Calculated properties

1. NaNd(SO4)2 (P-1), at 300 K: r2SCAN phonon thermal conductivity in the a direction inside one 100 nm grain 1.5 W m⁻¹ K⁻¹, single-grain lattice thermal conductivity κl (b axis, 100 nm grain) 1.3 W m⁻¹ K⁻¹, c-axis κph within one 100 nm crystallite 1.2 W m⁻¹ K⁻¹
2. Al2Se3 (Cc, #9), substitutional Ti impurity at the Al site (Ti_Al), Wyck. 4a, frac. coords. 0 0.07 0: HSE06 ε(+/0) − Ev 0.44 eV, Ec − ε(+/0) 2.45 eV, ε(0/−) − Ev 2.06 eV, Ec − ε(0/−) 0.83 eV
3. Pd3Pt2Ni3 (R3m, #160): EAM (force field) cell volume per atom 13 Å³/atom
4. chalcopyrite MgSnAs2, Mg vacancy (V_Mg), growth conditions giving the lowest defect formation energy: r²SCAN+rVV10 with HSE06 band edges (remark: further charges may be stable) formation energy for EF in the middle of the band gap 1.98 eV
5. BaOsTeO6 (P312, #149), neutral Ne interstitial (Ne_i), 27-site supercell: PBEsol+SOC (remark: doubtful: the moment doesn't fit the electron count, so bands are partly filled on this k-mesh) net spin magnetisation per cell 5.484 μ_B, maximum site-projected spin moment 1.350 μ_B, maximum absolute site-resolved orbital moment m_orb 0.022 μ_B
6. Ru3Ir (P63/mmc, #194), (0001)-oriented surface: RPBE (remark: on (0001), O next to Ru, H to Ir) RPBE activation energy for H2O dissociation from the gas phase 0.62 eV, dissociation barrier of adsorbed H2O (RPBE) 0.80 eV, transition-state energy ETS for dissociative adsorption of H2O with the RPBE functional 0.62 eV, DFT-RPBE energy of side-by-side H2O dissociation products -0.50 eV
7. MgCdSe2 (P-4m2, #115), (100)-oriented surface, outermost layer MgSe, subsurface CdSe, from the bulk band edges: HSE06 surface electron affinity 3.9 eV
8. Tl3Ac2PuS6 (C2/m, #12): r²SCAN+rVV10 first-neighbor distance r(Pu–S) 2.82 Å, first-neighbor distance r(Ac–S) 2.98 Å, first-neighbor distance r(Tl–S) 3.21 Å
9. Tl3LaTe2O9 (P63/mmc, #194): r2SCAN mean net atomic charge of Tl from Bader analysis 0.80 e, mean net atomic charge of La from Bader analysis 2.26 e, mean net atomic charge of Te from Bader analysis 3.35 e, mean net atomic charge of O from Bader analysis -1.26 e
10. Hg2GeS (R3m): r²SCAN+rVV10 shifted to the HSE06 gap zero-frequency electronic refractive index 3.87, electronic dielectric constant 15.0, index of refraction n for 589 nm light 4.57, birefringence in the long-wavelength limit 0.293, Δn(589 nm) 0.249, direct absorption edge (α = 1 μm⁻¹) 1.13 eV
11. Y2TeSe2 (Immm, #71), calculated at 300 K: r²SCAN+rVV10 lattice component of thermal conductivity (κl) 5.0 W m⁻¹ K⁻¹, lattice thermal conductivity without isotope scattering 5.0 W m⁻¹ K⁻¹, lattice thermal conductivity of a polycrystal with 100 nm grains 3.3 W m⁻¹ K⁻¹, lattice thermal diffusivity 3.9 mm²/s, isochoric heat capacity per unit volume 1.26 MJ/(m³ K), heat-capacity-weighted phonon–phonon linewidth in per cent of frequency 2.5
12. GaSb2Se (R3m, #160), sheared by +3.6% between the [0001] and [11-20] axes: vdW-DF-cx N(E) within ~0.2 eV of EF 0.413 states/eV per atom, average vF 6.539 10⁵ m/s, energy difference ΔE with respect to the unstrained lattice 0.293 meV atom⁻¹, σ_shear 0.252 GPa
13. Pb4SnF10 (R-3m): r2SCAN E_hull 33 meV atom⁻¹, crystal binding energy relative to isolated atoms 4.05 eV per atom, calculated density 7.35 g/cm^3, formation energy with SOC -2.391 eV per atom
14. F-43m AlP(110) on P212121 Rb2S5(001): r²SCAN+rVV10 ideal work of separation 0.40 J/m2, shortest interatomic distance across the interface 2.38 Å, interface dipole potential 1.61 eV
15. Cs2PbFeCl6 (Immm, #71): HSE06 highest Fe on-site moment magnitude within atom-centered spheres 3.60 μ_B
16. Sc6PtAs2 (P-62m, #189): r2SCAN μ_Pt 0.11 μ_B, μ_As -0.04 μ_B
17. CuGa4Al (I4/mcm): r2SCAN real part of the dielectric constant at a wavelength of 633 nm -36, ε″(633 nm) 43
18. Sc3SiN (Cmcm, #63): r2SCAN average volume of scandium atoms by Bader partitioning 12.2 Å3, average volume of silicon atoms by Bader partitioning 30.8 Å3, average volume of nitrogen atoms by Bader partitioning 14.9 Å3
19. NaVO2F2 (P21, #4), substitutional Si impurity at the vanadium site (Si_V): r²SCAN with HSE06 band edges ZPL energy for hole capture by the -1 charge state 2.73 eV
20. K2Ni(H2P2O7)2·2H2O (P-1): r²SCAN+U ΘCW -0.27 K
21. MoPd6Au (P4/mmm): r2SCAN zz component of the Mo electric-field-gradient tensor in its principal axis system 1.88 ×10²¹ V/m², EFG asymmetry (Mo) 0.00, magnitude of CQ(Mo) 1.00 MHz, highest nuclear quadrupole resonance frequency of molybdenum 0.300 MHz
22. antiperovskite Fe3ZnC: PBEsol+DMFT maximum long-time d-shell magnetic moment in the paramagnetic phase 1.218 μ_B, largest instantaneous d-electron local moment 2.048 μ_B, mass enhancement m*/m 3.277
23. NaSb (P21/c, #14), 121Sb Mössbauer spectroscopy: r²SCAN+rVV10 average Mössbauer isomer shift (IS) referenced to InSb -0.53 mm/s
24. HoCuS2 (Pnma, #62), (100)-oriented surface, outermost layer S, subsurface Ho, from the bulk band edges: HSE06 (remark: 4f levels left out) surface electron affinity 3.6 eV